TiVCo (Cmcm, No. 63) / r²SCAN / bulk modulus 170 GPa
K₂TlTiCl₆ (P1̄, No. 2) / r2SCAN+U+rVV10 / magnetisation 0.040 T
Pt4Ag (I4/m), (100) surface, 9.4 Å film / GGA-PBEsol / density of states within about 0.2 eV of the Fermi level 1.511 states/eV per atom
NaGaH₃BP₂O₁₀ (C2/c, No. 15), conduction-band electrons / HSE06+SOC / highest power factor over relaxation time (300 K) 3.0 ×10¹⁰ W/(m K² s) / highest power factor over relaxation time (600 K) 8.4 ×10¹⁰ W/(m K² s) / highest power factor over relaxation time (900 K) 16 ×10¹⁰ W/(m K² s)
La₂AgCu (P4/mmm, No. 123) / r²SCAN / lowest optical phonon at the zone centre (negative if imaginary) 62.40 cm⁻¹
V₂MoCr (Fm3̄m, No. 225), under uniaxial strain of +1.5% in the [110] direction, other dimensions fixed / HSE / lowest optical phonon at the zone centre (negative if imaginary) 235.9 cm⁻¹
In₃GaSb₄ (I4̄2m, No. 121) / r2SCAN+rVV10 / formation energy -0.20 eV per atom
Ti₂MnRh (P4/mmm, No. 123) / r²SCAN / resistivity at 300 K 11.0 μΩ cm
SrAgAu (Pnma) / r²SCAN / plasma frequency 4.24 eV / rms Fermi velocity 7.43 ×10⁵ m/s / resistivity times mean free path 21.3 ×10⁻¹⁶ Ω m² / lowest plasma frequency 3.80 eV / highest plasma frequency 4.73 eV / resistivity times mean free path along best axis 17.4 ×10⁻¹⁶ Ω m²
AsF4 (P1), at 1.5 GPa / evGW0@r2SCAN / calculated smallest direct gap 9.255 eV
Ca2Mn2As2N (I4/mmm) / r²SCAN / calculated band gap 0.00 eV
Hf₂ZrGaN (Cmcm, No. 63) / r²SCAN / mean Bader basin volume (Hf) 15.9 Å³ / mean Bader basin volume (Zr) 15.6 Å³ / mean Bader basin volume (Ga) 23.4 Å³ / mean Bader basin volume (N) 12.1 Å³
Cu₂MgSnSe₄ (copper magnesium tin selenide) (I4̄, No. 82), copper vacancy, 2c (0, 0.5, 0.25) / HSE / transition level above valence band (0/-1) 0.05 eV / transition level below conduction band (0/-1) 0.92 eV
DyIr₂Si₂ (I4/mmm, No. 139) / r²SCAN / colour CIELAB (L*) 74 / colour CIELAB (a*) 4 / colour CIELAB (b*) 3 / colour CIELAB (C*) 6
Ag2GeS3 (Cc), +3% biaxial strain in the (001) plane / GGA-PBEsol (remark: doubtful: the gap is so narrow that the bands may be inverted) / mean electron effective mass 0.09 electron masses
Pd₈Bi₂Se (Immm, No. 71) / r²SCAN / absorption of a small sphere in water (400 to 700 nm) 19 μm²/μm³ / absorption of a small sphere in water (700 to 1350 nm) 5.3 μm²/μm³
Li₂B₂Se₅ (C2/c, No. 15) / r²SCAN / highest polar longitudinal frequency 642 cm-1
NaBiTe₂ (Fd3̄m, No. 227) / r2SCAN+rVV10 / bulk modulus 34 GPa
beta-sodium aluminate / r²SCAN / volume 12.3 Å³ per atom
Fm-3m BaF2(110) on F-43m InP(110) / r2SCAN+rVV10 / work of separation 0.674 J/m² / shortest distance across 2.23 Å / interface dipole -2.70 eV
Nb₂CrRu (Fm3̄m, No. 225) / r²SCAN / interband ε2 (0.5 eV) 28 / interband ε2 (0.75 eV) 57 / interband ε2 (1 eV) 38 / interband ε2 (1.25 eV) 47 / interband ε2 (1.5 eV) 59 / interband ε2 (2 eV) 42
Zn₂TeS (I4̄2d, No. 122) / r2SCANh, of the electrons alone, at long wavelengths / birefringence 0.013 / refractive index 2.531
SrMg(100)/Ba₂Bi₂O₅(011) interface / r2SCAN+rVV10 / shortest distance across 1.90 Å / interface dipole 1.57 eV
AuInGa₂ (P2₁/m, No. 11) / r²SCAN / states at the Fermi level per eV per atom of its element (Au 5d) 0.081 / states at the Fermi level per eV per atom of its element (In 5s) 0.11 / states at the Fermi level per eV per atom of its element (In 5p) 0.25 / states at the Fermi level per eV per atom of its element (Ga 4s) 0.098 / states at the Fermi level per eV per atom of its element (Ga 4p) 0.26